Simulation summary

- Ni5Al3 with Co on 3 of 15 Ni sites: r2SCAN relative volume change upon formation from the pure elements -10.4 %, enthalpy of formation from the elements -0.499 eV/atom, energy with respect to the most stable combination of other phases 0.035 eV/atom
- orthorhombic FeSnPb [Ima2, no. 46]: PBEsol+DMFT electronic heat capacity coefficient 66.18 mJ/(mol K²)
- tetragonal CaRuIrSi₂ [I4̄m2, no. 119]: PBEsol+DMFT electronic heat capacity coefficient 6.465 mJ/(mol K²)
- orthorhombic KGaSnTe₃ [Cmcm, no. 63]: r2SCAN+rVV10 convex hull distance ΔE_hull 33 meV per atom, cohesive energy of the solid 3.11 eV atom⁻¹, N(EF) 0.05 per eV per atom, band-structure Sommerfeld coefficient γ_band 0.78 mJ/(mol K²), density ρ 5.06 g cm⁻³, ΔHf (incl. SOC) -0.611 eV atom⁻¹
- orthorhombic La₄P₃S [Cmmm, no. 65]: r2SCAN+rVV10 convex hull distance ΔE_hull 2 meV per atom, cohesive energy of the solid 5.86 eV atom⁻¹, N(EF) 0.24 per eV per atom, band-structure Sommerfeld coefficient γ_band 4.56 mJ/(mol K²), density ρ 5.22 g cm⁻³
- tetragonal Nb₅Mn₄Fe [P4/mmm, no. 123]: r2SCAN cohesive energy of the solid 4.94 eV atom⁻¹, N(EF) 0.51 per eV per atom, band-structure Sommerfeld coefficient γ_band 11.9 mJ/(mol K²), density ρ 8.61 g cm⁻³
- cubic TiCo₄Pt [F4̄3m, no. 216]: PBEsol+DMFT electronic heat capacity coefficient 83.40 mJ/(mol K²)
- tetragonal In₄SbSe₃ [I4/mmm, no. 139]: r2SCAN+rVV10 convex hull distance ΔE_hull 63 meV per atom, cohesive energy of the solid 3.16 eV atom⁻¹, N(EF) 0.34 per eV per atom, band-structure Sommerfeld coefficient γ_band 6.40 mJ/(mol K²), density ρ 6.69 g cm⁻³, ΔHf (incl. SOC) -0.475 eV atom⁻¹
- tetragonal Cu₂InGaSe₄ [I4̄, no. 82]: r2SCAN entropy of lattice vibrations at 50 K 44.0 J/(mol K), entropy of lattice vibrations at 100 K 116.8 J/(mol K), entropy of lattice vibrations at 200 K 228.8 J/(mol K), entropy of lattice vibrations at 298 K 303.2 J/(mol K), entropy of lattice vibrations at 600 K 439.2 J/(mol K), entropy of lattice vibrations at 1000 K 540.0 J/(mol K)
- BaAu4Ga4 [I4/m], element: Ba: r2SCAN, harmonic, at constant volume Cv (r2SCAN, harmonic, T = 298 K) 217.8 J/(mol K)
- tetragonal RhPd₃ [I4/mmm, no. 139]: PBEsol+DMFT electronic heat capacity coefficient 30.516 mJ/(mol K²)
- Si₃₆W₆₄ amorphous alloy: r2SCAN (remark: a learned potential made the glass) N(EF) 0.50 per eV per atom, bare electronic specific heat coefficient 1.4 ×10⁻⁴ k_B/K per atom